Task: estimate the r2SCAN meta-GGA result for CaAl2Si2O8 [P-3c1] (at 300 K).
Answer: median free path ℓ of the phonons that carry heat 26 nm, median group speed of heat-conducting phonon modes 3.5 km s⁻¹ and median lifetime of heat-carrying phonons 8.0 ps